First-principles data

Formula, Space group, Case, Method, Partially screened Coulomb interaction U of the frontier d bands (cRPA) [eV], Intra-atomic exchange parameter J_cRPA for the frontier d states [eV], "U/W (cRPA, frontier d bands)", Energy cost of moving an electron between two ions divided by the hopping broadening of its orbitals
SmVO3, Pnma, bands: r2scan, constrained RPA (on r2SCAN's bands without spin), 3.5, 0.42, 1.89, 1.62